With PET-OMAD-S (machine-learned potential), we obtain for AlBi₄In₄P (I4̄m2) a unit cell volume of 677.6 Å³, a number of atoms in the cell of 20 and a volume per atom of 33.88 Å³.
Calculations on Ge₃S₂Se (P3̄m1) with AM05 yield a unit-cell volume of 122.7 Å³ and a number of formula units Z of 1.
With r2SCAN, we obtain for CCo₃Cr₃ (Fd3̄m) a unit cell volume of 1243 Å³ and a number of formula units Z of 16.
Calculations on LiO₄PZn (I4̄) with SevenNet-l3i5+D3(BJ) (machine-learned potential) yield a unit cell volume (Z = 2) of 167.3 Å³ and a volume per atom of 11.95 Å³.
Calculations on Co₃Nb₂W₂ (P6/mmm) with r2SCAN yield a volume of the unit cell of 99.12 Å³, a number of atoms in the cell of 7 and a volume per atom of 14.16 Å³.
With PBEsol, we obtain for Au3TaSe2Te2 (Cmm2) a unit cell volume of 454.2 Å³ and a number of formula units Z of 2.
Calculations on AgAuTi₄ (P4/mmm) with MACE-MPA-0 (machine-learned potential) yield a unit cell volume of 103.0 Å³ and a number of formula units Z of 1.
Calculations on CaHfN2 (P63mc) with r2SCAN yield a cell volume (8 atoms) of 105.7 Å³.
Calculations on Sn3Ge5 (P3m1) with PBEsol yield a conventional cell volume of 217.1 Å³ and a number of formula units Z of 1.
Calculations on Sr3PbHf2O9 (P-3m1) with SCAN yield a cell volume V (Z = 1) of 212.9 Å³.
With r2SCAN+D3(BJ), we obtain for BiSbSe₆Sn₂ (R3) a volume of the unit cell (hexagonal axes, Z = 3) of 865.4 Å³.
With HSE06, we obtain for CoNi5Al2 (I4/mmm) (remark: doubtful) a unit cell volume (Z = 2) of 182.2 Å³ and a volume per atom of 11.39 Å³.
With r2SCAN, we obtain for KMgP (P63/mmc) a volume of the unit cell of 164.8 Å³, a number of formula units Z of 2 and a volume per atom of 27.47 Å³.
Calculations on CdGa₂InLa (I4̄m2) with r2SCAN yield a conventional cell volume (10 atoms) of 229.5 Å³ and a volume per atom of 22.95 Å³.
With PBE, we obtain for BiLi₃Pt₂ (P4̄m2) a volume of the unit cell of 121.7 Å³ and a number of formula units Z of 1.
With r2SCAN+rVV10, we obtain for FMgRbS (Cmcm) a cell volume of 360.6 Å³ and a number of formula units Z of 4.